Computed values

[r2SCAN meta-GGA] FeNi2PdN in P4/mmm: total spin moment = 4.32 μB/formula unit
[r2SCAN meta-GGA] LiCuF4 in P2_1/c: total spin moment = 0.00 μB/formula unit